Simulation summary

Ga2Sr3Ge4 (space group C2/m) was studied in r2SCAN, where its mean Bader atomic volume of strontium equals 20.1 Å3, its mean Bader atomic volume of gallium equals 19.9 Å3 and its mean Bader atomic volume of germanium equals 30.3 Å3. Within r2SCAN, Sn2PtLa8 (space group C2/m) is found to have a mean Bader atomic volume of lanthanum of 30.1 Å3, a mean Bader atomic volume of platinum of 36.5 Å3 and a mean Bader atomic volume of tin of 41.4 Å3. SnAl5Ca3Ba2 (space group P-6m2) was studied in r2SCAN, where its mean Bader atomic volume of barium equals 30.4 Å3, its mean Bader atomic volume of calcium equals 16.3 Å3, its mean Bader atomic volume of aluminum equals 28.0 Å3 and its mean Bader atomic volume of tin equals 58.6 Å3. Sn2RuSc6 (space group P-62m) was studied in r2SCAN, where its mean Bader atomic volume of scandium equals 13.5 Å3, its mean Bader atomic volume of ruthenium equals 41.0 Å3 and its mean Bader atomic volume of tin equals 40.4 Å3. Mo3W (space group Cmcm) was studied in r2SCAN, where its mean Bader atomic volume of tungsten equals 16.8 Å3 and its mean Bader atomic volume of molybdenum equals 15.3 Å3. MgGa6Al (space group P4/mmm) was studied in r2SCAN, where its mean Bader atomic volume of magnesium equals 8.5 Å3, its mean Bader atomic volume of gallium equals 21.9 Å3 and its mean Bader atomic volume of aluminum equals 11.8 Å3. Within r²SCAN+rVV10, C8H14Cl5InN6O3 (space group P-1) is found to have a mean Bader atomic volume of indium of 13.4 Å3, a mean Bader atomic volume of carbon of 7.3 Å3, a mean Bader atomic volume of oxygen of 17.0 Å3, a mean Bader atomic volume of nitrogen of 14.0 Å3, a mean Bader atomic volume of hydrogen of 3.4 Å3 and a mean Bader atomic volume of chlorine of 31.9 Å3. AlLiNa2H6 (space group Fm-3m) was studied in r2SCAN, where its mean Bader atomic volume of sodium equals 9.0 Å3, its mean Bader atomic volume of lithium equals 3.4 Å3, its mean Bader atomic volume of aluminum equals 4.4 Å3 and its mean Bader atomic volume of hydrogen equals 11.8 Å3.